At the isotropic Eliashberg theory in r²SCAN level, Th2Pb (I4/mmm) shows an isotropic Eliashberg Tc (r2SCAN) of 0.0 K. According to isotropic Eliashberg theory in r²SCAN, SrMg6Cd2 (P4/mmm) has an isotropic Eliashberg Tc (r2SCAN) of 0.0 K. At the isotropic Eliashberg theory in r²SCAN level, Li7In (Fm-3m) shows an isotropic Eliashberg Tc (r2SCAN) of 1.3 K. At the isotropic Eliashberg theory in r²SCAN level, LaAuCd (P-62m) shows an isotropic Eliashberg Tc (r2SCAN) of 1.2 K. According to isotropic Eliashberg theory in r²SCAN, IrAs2 (iridium diarsenide) (Pa-3) has an isotropic Eliashberg Tc (r2SCAN) of 20.4 K. According to isotropic Eliashberg theory in r²SCAN, NbBeGa2 (I4/mmm) has an isotropic Eliashberg Tc (r2SCAN) of 0.0 K. According to isotropic Eliashberg theory in r²SCAN, PaPt5Si (P4/mmm) has an isotropic Eliashberg Tc (r2SCAN) of 0.5 K. According to isotropic Eliashberg theory in r²SCAN, RaSr3 (Pm-3m) has an isotropic Eliashberg Tc (r2SCAN) of 0.0 K. According to isotropic Eliashberg theory in r²SCAN, Heusler MgNi2In has an isotropic Eliashberg Tc (r2SCAN) of 0.0 K. At the isotropic Eliashberg theory in r²SCAN level, Ti2ZnAl (P4/mmm) shows an isotropic Eliashberg Tc (r2SCAN) of 0.3 K. At the isotropic Eliashberg theory in r²SCAN level, La5AcIn2 (I4/mmm) shows an isotropic Eliashberg Tc (r2SCAN) of 13.8 K.